Calculations on monoclinic As<sub>2</sub>Se<sub>3</sub> [P2<sub>1</sub>/c] (carriers: electrons) with HSE06 with spin-orbit coupling where it matters, over all directions yield an average electron effective mass of 0.83 m_e. As measured, As2Se3 (phase not stated) has an electron mass of 0.36 m_e.

Calculations on Sr<sub>2</sub>GeSe<sub>3</sub> [C2/c] with r2SCAN+rVV10 yield an average electron effective mass of 0.51 m_e.

With DFT (PBEsol), we obtain for RbMg<sub>4</sub>Sb<sub>3</sub> [P4/mmm] (-0.5% uniaxial strain parallel to [001]) an average electron effective mass of 0.36 m_e.

Calculations on Li<sub>3</sub>Y<sub>2</sub>NpTe<sub>6</sub> [C2/m] with r2SCAN+rVV10 yield an average electron effective mass of 0.39 m_e.